First-principles data

With MS-PBEl, we obtain for YInGaAlN4 [Pm] a unit-cell volume of 109.7 Å³ and a number of formula units Z of 1.
With PBE, we obtain for zinc-blende MgSe [F-43m] a volume of the unit cell (8 atoms) of 215.4 Å³.
Calculations on 2H-Ag with mBEEF yield a cell volume V (2 atoms) of 35.01 Å³.
Calculations on hexagonal YRu3AlSn [P6/mmm] with MACE-MPA-0 (machine-learned potential) yield a unit cell volume of 217.5 Å³ and a number of atoms in the cell of 12.
With r²SCAN+rVV10, we obtain for Ruddlesden-Popper Cs2CdCl4 a unit cell volume (Z = 2) of 461.3 Å³.
With rev-vdW-DF2, we obtain for monoclinic Sn2Ge2Se3Te [Pm] a conventional cell volume of 213.3 Å³, a number of formula units Z of 1 and a volume per atom of 26.67 Å³.
Calculations on trigonal TiS2 [P-3m1] with LDA yield a conventional cell volume (3 atoms) of 51.67 Å³ and a volume per atom of 17.22 Å³.
With HSE06, we obtain for scheelite-type ZrGeO4 a unit cell volume of 249.5 Å³ and a number of atoms in the cell of 24.
Calculations on triclinic Sr16Mn8O29 [P1] with r²SCAN+U yield a unit cell volume (Z = 1) of 731.9 Å³.
Calculations on monoclinic Hg4Se3S [Cc] with PET-MAD-S 1.6+D3(BJ) (machine-learned potential) yield a conventional cell volume of 854.6 Å³ and a number of formula units Z of 4.
With r²SCAN+rVV10, we obtain for YSnVS5 [P21/m] a unit cell volume of 683.5 Å³ and a number of formula units Z of 4.
With PBEsol, we obtain for trigonal PtCuAl [P3m1] a unit cell volume (Z = 1) of 41.51 Å³.